Simulation summary

Formula & Space group & Functional & Remark & Result \\
\hline
YNbV5Sn6 & Cmm2 & DFT-PBEsol & - & volume of the unit cell (Z = 2) 486.7 Å³ \\
GaAl3N3Sb & Cm & TM & - & unit cell volume 248.3 Å³; number of atoms in the cell 16 \\
Li6Nd(BO3)3 & P21/c & DFT (r2SCAN) & - & unit cell volume 782.0 Å³; number of atoms in the cell 76 \\
IrCo2Ni & P3m1 & MACE-MPA-0 (machine-learned potential) & - & cell volume (8 atoms) 96.90 Å³ \\
Pt2InSb & P-6m2 & r²SCAN+rVV10 & - & conventional cell volume (Z = 1) 80.56 Å³; volume per atom 20.14 Å³ \\
SnZn4SeTe4 & Cm & DFT (LDA) & doubtful & unit cell volume 494.0 Å³; number of atoms in the cell 20 \\
CrMnPt2 & Pmmm & DFT (r2SCAN) & - & unit-cell volume (4 atoms) 58.00 Å³ \\
Nb3MoC2N2 & Pmm2 & DFT (r2SCAN) & - & cell volume V 87.40 Å³; number of formula units Z 1 \\
Mg5AgIn4 & P4/mmm & r²SCAN+SOC & - & unit cell volume (10 atoms) 218.0 Å³ \\
Tm7Co5In6Si3 & P-6 & DFT-PBE & - & conventional cell volume (21 atoms) 416.9 Å³ \\
LuScV2O8 & I-4m2 & PET-OMAD-S+D3(BJ) (machine-learned potential) & - & unit cell volume 287.7 Å³; number of atoms in the cell 24 \\
C2H6Cd & P21/c & rev-vdW-DF2 & - & cell volume (Z = 4) 387.7 Å³ \\
Y4Pd2ZnGa & R-3m & DFT-PBEsol & - & conventional cell volume (hexagonal axes, Z = 3) 514.2 Å³ \\
AgHgGaSe3 & Cc & r²SCAN+rVV10 & - & unit cell volume (24 atoms) 624.0 Å³ \\
Y6Zn3AlGa2 & Immm & r²SCAN+D3(BJ)-ATM & - & unit cell volume 539.4 Å³; number of atoms in the cell 24 \\
CsKRb3F5 & Cm & DFT (r2SCAN) & - & unit cell volume (20 atoms) 451.5 Å³; volume per atom 22.57 Å³ \\